formula; symmetry; functional; G_VRH [GPa]; E_VRH [GPa]; elastic stiffness coefficient c11 [GPa]; elastic stiffness coefficient c12 [GPa]; elastic stiffness coefficient c13 [GPa]; elastic stiffness coefficient c33 [GPa]
BiScTe; #129; r2SCAN; 26.89; 70.52; 102.6; 67.10; 28.34; 110.8